Computed values

Formula; Space group; Method; Electrons per atom (filled shells, Ni 3d); Band centre from the Fermi level (filled shells, Ni 3d) [eV]; Electrons per atom (filled shells, As 4s); Band centre from the Fermi level (filled shells, As 4s) [eV]; Electrons per atom (filled shells, As 4p); Band centre from the Fermi level (filled shells, As 4p) [eV]
CaNiAs2; Cmcm; DFT (r2SCAN); 8.9; -2.29; 1.8; -11.44; 3.9; -3.77